Computed values

At the r2SCAN meta-GGA level, Mg4SnGe (R-3m) (at 300 K) shows a lattice thermal conductivity (a) of 5.9 W/(m K), a lattice thermal conductivity (b) of 5.9 W/(m K) and a lattice thermal conductivity (c) of 5.3 W/(m K).
According to r2SCAN meta-GGA, ordered Cs0.5K0.5C (Pnma, no. 62) has an energy of formation of 0.14 eV per atom.
At the r2SCAN+rVV10 level, Fm-3m Al(111) on Fm-3m HfB12(110), fit 2 shows a work of separation of 2.56 J/m², a shortest distance across of 2.20 Å and a contact potential of -0.315 eV.
At the r2SCAN meta-GGA level, Ce8VS17 (cerium vanadium sulfide) (C2/m, no. 12) shows a nearest neighbours (V–S) of 2.34 Å and a nearest neighbours (Ce–S) of 2.76 Å.